{"compound": "InK5O4", "space_group": "P2/m", "method": "PBEsol", "Hill-averaged shear modulus G_H [GPa]": 4.04, "Young's modulus (Voigt–Reuss–Hill average) [GPa]": 10.25, "ν_H": 0.270, "aggregate compressional wave velocity V_P [km/s]": 2.174, "isotropic aggregate V_S [km/s]": 1.221, "θ_D from the mean sound velocity [K]": 142.3}
{"compound": "CsYSn2Cl8", "space_group": "P-1", "method": "r2SCAN+rVV10", "convex hull distance ΔE_hull [meV per atom]": 68, "cohesive energy per atom [eV atom⁻¹]": 3.75, "crystallographic density D_x [g/cm^3]": 3.31, "formation enthalpy with spin-orbit coupling [eV atom⁻¹]": -1.869}
{"compound": "TlAgTe", "space_group": "Pnma", "method": "r2SCAN+rVV10", "bulk elastic modulus [GPa]": 44}
{"compound": "Cu2MnRb2S4", "space_group": "P42/mcm", "method": "r2SCAN", "closest Mn–S contact distance [Å]": 2.25, "closest Cu–S contact distance [Å]": 2.33, "closest Rb–S contact distance [Å]": 3.43}